DFT results

bixbyite indium sesquioxide in Ia-3, boron substituting for indium, 24d site (0.28, 0, 0.25) / HSE (remark: further charges may be stable) / transition level above valence band (+2/0): 1.13 eV / transition level below conduction band (+2/0): 1.46 eV
tetragonal Au2CaSi2(103) slab in I4/mmm, top layer Au, then Si / r²SCAN / work function: 4.22 eV